Computed values

Crystal, Space group, System, Theory, Remark, Calculated Eg [eV], lab value
neodymium metaphosphate (NdP3O9), C2221, -, GW (G0W0@r2SCAN), 4f levels left out, 9.1, -
In4GaSb2As3, Cm, +1% biaxial strain in the (100) plane, HSE06, -, 0.2, -
cesium tetrachloroplatinate (Cs2PtCl4), P4/mmm, -, HSE06, -, 3.6, -
C10H12Co2N2O10, P21/c, -, r2SCAN+rVV10, -, 1.6, -
Ti2CoIn, C2/m, "(100)-oriented surface, t_film = 6.2 Å", HSE06, -, 0.0, -
Mo3WTe8, Pm, -, HSE06+D3(BJ), -, 0.0, -
rock-salt CaSe, Fm-3m, on the r2SCAN+rVV10 structure, HISS, -, 3.4, "band gap = 3.85 eV (NaCl type, single crystal, 2 K, indirect, X conduction band to Γ valence band)"
SrMg4Sc, F-43m, -, r2SCAN, -, 0.0, -